DFT results

crystal  symmetry  case  method  remark  result
La-Co-Ga compound LaCo₂Ga₂  I4/mmm  -  r²SCAN  -  field gradient Vzz (La) -11.4 ×10²¹ V/m²; field gradient's asymmetry (La) 0.00; quadrupole coupling size (La) 57.0 MHz; highest NQR line (La) 12.2 MHz; field gradient Vzz (Co) 0.75 ×10²¹ V/m²; field gradient's asymmetry (Co) 0.00
terbium iron boride TbFe₂B₂  I4/mmm  -  r²SCAN  -  interband ε2 (3 eV) 13; interband ε2 (5 eV) 8.5
scandium gallium antimonide Sc₆GaSb₂  P-62m  -  r²SCAN  -  reflectance (450 nm) 37 %; reflectance (550 nm) 42 %; reflectance (633 nm) 51 %; reflectance (650 nm) 51 %
Ba₂Cu₃O₂Se₂  I4/mmm  -  r²SCAN  -  electrons per atom (filled shells, Ba 5p) 5.9; band centre from the Fermi level (filled shells, Ba 5p) -12.47 eV; electrons per atom (filled shells, Cu 3d) 9.7; band centre from the Fermi level (filled shells, Cu 3d) -2.28 eV; electrons per atom (filled shells, O 2p) 5.2; band centre from the Fermi level (filled shells, O 2p) -3.25 eV
Au-Ag-In compound Au₂AgIn  C2/m  -  PBEsol  -  Poisson's ratio (Hill average) 0.413; longitudinal speed of sound in a polycrystal 3.329 km/s; transverse speed of sound in a polycrystal 1.279 km/s; elastic Debye temperature 165.3 K
strontium platinum gallium germanide Sr₃PtGa₃Ge₂  P-62m  -  r²SCAN  -  plasma frequency 2.96 eV; rms Fermi velocity 4.67 ×10⁵ m/s; resistivity times mean free path 29.3 ×10⁻¹⁶ Ω m²; lowest plasma frequency 2.24 eV; highest plasma frequency 3.26 eV; resistivity times mean free path along best axis 24.5 ×10⁻¹⁶ Ω m²
strontium zinc oxide SrZnO₂  Pnma  -  a model fitted to full electron-phonon transport (PBEsol, on bands fitted to HSE06's)  -  best power factor with electrons, as a mean over directions, by a model fitted to full matrix elements 2.6 μW/(cm K²)
BeSnAsP  I212121  -  HSE06+SOC  -  undoped conductivity over relaxation time (900 K) 0.0017 ×10¹⁸ per Ω m s
orthorhombic perovskite InLaO₃  -  -  PBEsol  -  mean electron mass 0.47 m_e
KMnO4  Pnma  (100) surface, ending in O over Mn, 2 O and KO, from the bulk band edges  r²SCAN  -  surface electron affinity 6.40 eV
Mo-Cd compound Mo₃Cd  Pm-3n  -  r²SCAN  -  energy of formation 0.35 eV/atom
AgAl3As2Se2  P-4m2  -  PBEsol, with HSE06's band energies  -  momentum relaxation time of holes 32 fs; hole mobility along c, where the crystal is tetragonal, trigonal or hexagonal 46 cm²/(V s); hole mobility from full matrix elements, along the best axis 58 cm²/(V s); size of the Seebeck coefficient with 10¹⁸ holes per cm³, by that model 460 μV/K; holes' density-of-states mass on HSE06's bands 0.85 mₑ; electron mobility in the basal plane, where the crystal is tetragonal, trigonal or hexagonal 940 cm²/(V s)
potassium manganese sulfide K₂MnS₂  Ibam  -  r²SCAN+rVV10  -  isochoric specific heat at 298 K 0.595 J/(g K)
MgAg2Ga  P4/mmm  -  r²SCAN  -  resistivity times mean free path along worst axis 13.7 ×10⁻¹⁶ Ω m²
CrMgMn₅O₂₄P₆  P1  -  r²SCAN+U  -  mean Bader charge (Mg) 1.78 e; mean Bader charge (Mn) 1.82 e; mean Bader charge (Cr) 2.01 e; mean Bader charge (P) 3.90 e; mean Bader charge (O) -1.51 e
praseodymium ruthenium germanide PrRuGe  P4/nmm  -  r²SCAN  -  electron phonon coupling lambda 0.50; three lowest branches share of lambda 37 %; superconducting temperature without 4f moments 0.97 K; superconducting temperature anisotropic without 4f moments 1.0 K; superconducting temperature by McMillan's formula without 4f moments 1.1 K; superconducting temperature by Allen and Dynes formula without 4f moments 1.1 K
sodium palladium oxide Na₂PdO₂  Immm  Pd monovacancy  r²SCAN with HSE06 band edges  further charges may be stable  emission width at 300 K (hole capture at charge -2) 0.38 eV
Zr-Fe-Co compound ZrFeCo₄  F-43m  neutral Fe-on-Co antisite, 24-atom host supercell  HSE06  -  density of states within about 0.4 eV of the Fermi level 0.315 states/eV per atom; spin polarisation near the Fermi level 8.71 %; net spin moment of the cell 39.06 μB; largest spin moment on one atom 3.306 μB
NbTa gate on amorphous SiO₂  -  -  r²SCAN with HSE06 band edges  a learned potential made the glass; doubtful  hole barrier 5.21 eV
monoclinic TaSe₃ (10-1) grown on tetragonal LuPO₄ (100)  -  -  r²SCAN+rVV10  -  shortest distance across 3.04 Å; interface dipole -0.291 eV
titanium vanadium carbide Ti₅VC₃  C2/m  -  r²SCAN  -  density 4.67 g/cm³; energy above competing phases 67 meV/atom; cohesive energy 6.35 eV/atom; states at Fermi level 0.56 per eV per atom
scandium iron oxide Sc₃FeO₆  Cmc2₁  magnetic ordering: ferromagnetic  Hartree-Fock  -  net moment 0.50 μB/atom
HfTa2Te6  C2/m  -  r²SCAN+rVV10  -  spin polarisation of the current, negative for the minority spin 0.00 %; root-mean-square Fermi velocity 3.39 10⁵ m/s; lowest plasma frequency of any direction 0.78 eV; resistivity times mean free path 45.4 10⁻¹⁶ Ω m²; resistivity times mean free path, along the best axis 24.5 10⁻¹⁶ Ω m²; resistivity times mean free path, along the worst axis 204.4 10⁻¹⁶ Ω m²
KLaSe4  P4/nbm  -  r²SCAN+rVV10  -  energy of formation -1.42 eV/atom
Ca-Mg-Pt-Al compound Ca₂MgPt₄Al₃  P-4m2  -  r²SCAN  metallic, and in good metals electrons carry most of the heat  bulk over shear modulus 3.60; longitudinal sound speed 4.17 km/s; transverse sound speed 1.87 km/s; mean sound speed 2.11 km/s; Debye temperature 237 K; minimum lattice thermal conductivity 0.62 W/(m K)
CoAl2Si2  C2/m  (010) surface, 5.5 Å film  PBEsol  -  work function 4.79 eV
P63/mmc Zr(0001) on P-3m1 SnS2(0001)  -  -  r²SCAN+rVV10  this method failed a lab check: work of separation  work of separation 3.44 J/m²
KBi4F13  I-4  K on Bi's site  r²SCAN with HSE06 band edges  further charges may be stable  transition level above valence band (-1/-2) 1.43 eV; transition level below conduction band (-1/-2) 5.17 eV
cesium sodium cobalt oxide Cs₂NaCoO₄  P2₁/m  -  r²SCAN+U  -  volume 18.8 Å³/atom
Co-Pd-Cu compound CoPd₆Cu  P4/mmm  -  r²SCAN  -  electrons per atom (filled shells, Co 3d) 7.5; band centre from the Fermi level (filled shells, Co 3d) -2.83 eV; electrons per atom (filled shells, Pd 4d) 9.3; band centre from the Fermi level (filled shells, Pd 4d) -2.76 eV; electrons per atom (filled shells, Cu 3d) 9.8; band centre from the Fermi level (filled shells, Cu 3d) -2.08 eV
AsCdPSi  Cc  -  HSE06+SOC  -  undoped Seebeck coefficient with scattering by density of states (900 K) -599 μV/K
copper mercury aluminum oxide CuHg₃AlO₅  Pc  -  r²SCAN+rVV10  -  calculated band gap 0.35 eV